Computed values

formula & symmetry & functional & remark & result \\
\hline
MnCoCTe & No. 31 & MACE-MPA-0 (machine-learned potential) & - & unit cell volume (8 atoms) 110.9 Å³ \\
CuSc$_2$O$_4$ & No. 160 & PBEsol & - & unit cell volume (hexagonal axes, 21 atoms) 248.0 Å³ \\
Y2Pt3Si & Pmmn & r2SCAN & - & cell volume V 237.6 Å³; number of atoms in the cell 12; volume per atom 19.80 Å³ \\
NpK$_5$F$_9$ & No. 36 & r²SCAN+U & - & volume of the conventional unit cell (60 atoms) 1031 Å³; volume per atom 17.18 Å³ \\
BiAgSr & No. 216 & SevenNet-l3i5 (machine-learned potential) & - & unit cell volume 374.0 Å³; number of formula units Z 4 \\
Ga$_3$BP$_4$ & No. 121 & PBEsol+D3(BJ) & - & unit cell volume (Z = 4) 561.0 Å³ \\
corundum-type Ti$_2$O$_3$ & - & PBE & - & volume of the conventional unit cell (hexagonal axes, 30 atoms) 315.6 Å³ \\
TaTiNbMo5 & Fmm2 & PBEsol & - & cell volume V 505.5 Å³; number of atoms in the cell 32; volume per atom 15.80 Å³ \\
CaAgCu3Ni & Cm & PBEsol & - & unit cell volume 171.4 Å³; number of formula units Z 2; volume per atom 14.28 Å³ \\
Ca$_6$Sb$_3$Br$_2$Cl & No. 157 & PET-OMAD-S (machine-learned potential) & - & unit cell volume (12 atoms) 408.8 Å³ \\
Bi$_4$PbSnZnBe & No. 82 & HISS & - & cell volume V 522.5 Å³; number of formula units Z 2; volume per atom 32.66 Å³ \\
rock-salt SnAs & Fm-3m & r2SCAN & - & cell volume V 190.0 Å³; number of atoms in the cell 8 \\
NbMn & R-3m & PBE & - & unit cell volume (hexagonal axes, 6 atoms) 89.48 Å³ \\
Ag$_3$Pd & No. 194 & PBEsol & - & unit cell volume (8 atoms) 128.5 Å³ \\
InKCs$_2$H$_6$ & No. 225 & r2SCAN & - & unit cell volume 769.2 Å³; number of formula units Z 4 \\
Ag$_5$Pd$_2$ & No. 12 & EAM (force field) & - & volume of the unit cell (14 atoms) 227.3 Å³ \\
PdLa$_2$Te & No. 166 & r2SCAN & - & conventional cell volume (hexagonal axes) 377.9 Å³; number of formula units Z 3 \\
BaMgRh & P4/nmm & r2SCAN & - & conventional cell volume (Z = 2) 157.6 Å³; volume per atom 26.26 Å³ \\
ZrSnO$_3$ & No. 221 & PET-OMat-S (machine-learned potential) & - & cell volume 72.63 Å³; number of atoms in the cell 5 \\
ThHg$_4$Se$_7$ & No. 5 & r²SCAN+rVV10 & - & conventional cell volume 1425 Å³; number of atoms in the cell 48 \\
BaGeSe3 & Cmce & r²SCAN+rVV10 & - & unit cell volume (40 atoms) 1156 Å³; volume per atom 28.89 Å³ \\
AlGa$_2$BN$_4$ & No. 111 & PBEsol & - & unit cell volume (8 atoms) 76.59 Å³ \\
Se$_2$S & No. 5 & PBE+D3(BJ) & doubtful & conventional cell volume 143.1 Å³; number of atoms in the cell 6 \\
NbW3Mo2C3 & P3m1 & PBEsol & - & unit cell volume 112.8 Å³; number of formula units Z 1; volume per atom 12.54 Å³ \\